DFT results

(10-10)-oriented 4H-SrMnO3 surface (P6_3/mmc), terminated by half a plane of Sr2O2 over 2 O by r²SCAN+U -> outward shift δz of outer O atoms with respect to mid-slab -0.21 Å, outward shift δz of outer Sr atoms with respect to mid-slab -0.30 Å
orthorhombic Ta2VCo (Immm) by MACE-MPA-0 (machine-learned potential) -> maximum zone-centre vibrational frequency of the computational cell 194.2 cm⁻¹
Ca23GaZr4O32 (Cm) by r²SCAN0 -> mean atomic volume 14.4 Å³/atom
WReO6, 2D form by r2SCAN -> density of states within about 0.2 eV of the Fermi energy 0.279 states/eV per atom
AlTiPt6 (P4/mmm), on the lattice of MgTiPt6 by PBEsol -> room-temperature resistivity 29.0 μΩ·cm
monoclinic Na2AgNpSe4 (P2/m) by HSE06 -> calculated band gap in one spin channel 2.75 eV
triclinic C24H46Cl2P2Pd (P-1) by r²SCAN+rVV10 -> nearest-neighbour C–H distance 1.09 Å, nearest-neighbour C–P distance 1.83 Å, nearest-neighbour Pd–Cl distance 2.32 Å
triclinic C21H16O2S (P1) by r²SCAN+rVV10 -> nearest-neighbour C–H distance 1.08 Å, nearest-neighbour C–O distance 1.21 Å, nearest-neighbour spacing d(C–C) 1.38 Å, nearest-neighbour C–S distance 1.77 Å
Sr3Zn3Ga8 (C2/m) by r2SCAN -> ρλ along the worst axis 23.4 ×10⁻¹⁶ Ω m²
cubic RbLi2As (Fm-3m) by PBEsol -> lowest zone-center optical phonon frequency (negative if imaginary) 96.00 cm⁻¹, average high-frequency dielectric constant 7.984, directionally averaged long-wavelength refractive index 2.826, signed birefringence (nε − nω) 0.000
tetragonal V4S9Br4 (P4/nmm) by r²SCAN+rVV10 -> hull distance 0.0 meV per atom, cohesive energy (E_coh) 4.03 eV/atom, calculated density 3.22 g/cm3
hexagonal LaPtSnH2 (P6_3/mmc) by r2SCAN -> electric field gradient Vzz at H 0.77 ×10²¹ V/m², EFG asymmetry (H) 0.00, magnitude of e²qQ/h at the H site 0.053 MHz, highest pure quadrupole resonance frequency of hydrogen 0.040 MHz
LaPtBi2 (P4/nmm) by SevenNet-l3i5 (machine-learned potential) -> lowest zone-center optical phonon frequency (negative if imaginary) 17.71 cm⁻¹
monoclinic C14H13NO4S (P2_1) by r²SCAN+rVV10 -> mean atomic volume 9.4 Å³/atom
tetragonal Y2RuIr3Ge4 (P-4m2) by r2SCAN -> Drude plasma energy ħΩ_p 4.04 eV, rms Fermi velocity ⟨v_F²⟩^(1/2) 4.98 ×10⁵ m/s, ρ·λ 16.2 ×10⁻¹⁶ Ω m², minimum plasma frequency 2.18 eV, largest principal value of ωp 4.70 eV, ρ0λ along the best axis 12.2 ×10⁻¹⁶ Ω m²
tetragonal FePt9Ga2 (P4/mmm) by r2SCAN -> fractional change in magnetic moment per fractional change in volume 0.26, bulk modulus 242 GPa
Tl2CaO2 (R-3m) by HSE06 -> calculated smallest direct gap 2.33 eV, calculated band gap including spin-orbit coupling 2.26 eV, calculated direct band gap with SOC 2.27 eV
monoclinic Tl3InCr2Se6 (C2/m) by r²SCAN+rVV10 -> Drude plasma energy ħΩ_p 0.82 eV, rms Fermi velocity ⟨v_F²⟩^(1/2) 3.70 ×10⁵ m/s, ρ·λ 281 ×10⁻¹⁶ Ω m², minimum plasma frequency 0.59 eV, largest principal value of ωp 1.05 eV, ρ0λ along the best axis 187 ×10⁻¹⁶ Ω m²
Sr2BiMnS5 (Cmc21) by r2SCAN -> K0 47 GPa
monoclinic Ca2BiF (P2_1/c), O(F) by r²SCAN+rVV10 with HSE06 band edges (remark: further charges may be stable) -> emission FWHM at 300 K for electron capture in charge state 0 0.41 eV
rhombohedral Rb3Tb3TeS8 (R-3m) by HSE06 (remark: 4f levels left out) -> calculated smallest direct gap 2.64 eV, calculated band gap including spin-orbit coupling 2.43 eV, calculated direct band gap with SOC 2.57 eV
orthorhombic Mn2Co2GeSi (Pmc2_1) by r2SCAN -> per-atom electron population of the occupied Mn(3d) states 5.7, occupied Mn 3d band centre relative to EF -2.95 eV, per-atom electron population of the occupied Co(3d) states 8.0, occupied Co 3d band centre relative to EF -2.17 eV, per-atom electron population of the occupied Ge(4s) states 1.5, occupied Ge 4s band centre relative to EF -9.94 eV
hexagonal TaVB4 (P6/mmm), on the lattice of ScVB4 by PBEsol -> density of states within about 0.2 eV of the Fermi energy 0.476 states/eV per atom
tetragonal ZnMnSnO4 (P4_122) by r²SCAN+U and HSE06 -> stiffness matrix element C11 235 GPa, stiffness matrix element C12 98.7 GPa, stiffness matrix element C13 130 GPa, stiffness matrix element C33 199 GPa, stiffness matrix element C44 69.2 GPa, stiffness matrix element C66 33.8 GPa
MgO (Fm-3m), interstitial Ag by r²SCAN with HSE06 band edges -> trap level Et − Ev (+2/+3) 0.45 eV, trap depth Ec − Et (+2/+3) 6.09 eV, trap level Et − Ev (+1/+2) 1.15 eV, trap depth Ec − Et (+1/+2) 5.39 eV, trap level Et − Ev (0/+1) 5.65 eV, trap depth Ec − Et (0/+1) 0.89 eV
tetragonal HfZrTiIn (P4/nmm) by r2SCAN (remark: With all its spins parallel, the crystal lies 5.0 meV per spin above this order in r2SCAN, which is far less than in the model. So its spins don't follow the model, and none of these values can be relied on) -> ⟨μ_spin(Ti)⟩ including induced moments 0.66 μB
amorphous Ta2O5 by r²SCAN+rVV10 (remark: a learned potential made the glass; this method failed its lab check; its conductivities tend to be low) -> harmonic Allen-Feldman heat conductivity at 300 K 0.685 W m-1 K-1, thermal diffusivity κ/(ρc) at 300 K 0.309 mm²/s
tetragonal BaPtAuSn2 (P4/nmm) by r2SCAN -> electric field gradient Vzz at Ba 2.71 ×10²¹ V/m², EFG asymmetry (Ba) 0.00, magnitude of e²qQ/h at the Ba site 15.5 MHz, highest pure quadrupole resonance frequency of barium 7.73 MHz
cubic Dy3InN (Pm-3m) by r2SCAN -> dω_max/dP 8.0 cm-1/GPa, mode gamma of the highest-energy phonon 1.87, lowest mode Grüneisen parameter γi, excluding modes below 50 cm-1 0.7, K0 96 GPa
rhombohedral RbNi2S3 (R-3m) by r²SCAN shifted to the HSE06 gap -> calculated energy difference ΔE (absorption onset minus band gap) 0.06 eV, lowest photon energy with direct absorption coefficient α_dir ≥ 10 μm⁻¹ 1.77 eV, absorption coefficient at 589 nm from direct transitions 15 per μm, ideal solar conversion efficiency of a 0.5 micron thick PV cell without phonon-assisted absorption 30.2 %
hexagonal Sc3Mg3Pt2Au (P-62m) by r2SCAN -> K0 97 GPa
cubic ZnS(110) deposited on BaMoO4(001) by r²SCAN+rVV10 with HSE06 band edges -> valence band discontinuity ΔEv (positive if higher in ZnS) 2.50 eV, conduction band discontinuity ΔEc (positive if higher in ZnS) 0.38 eV